NiTeO3 (Pnma), gap: G0W0, wavelength: 248, period: 100, width: 30, height: 150 | r2SCAN+U with the gap of VASP's G0W0 from r2SCAN, with independent particles | refractive index n of the film at 248 nm: 2.90 | film extinction coefficient at 248 nm: 0.34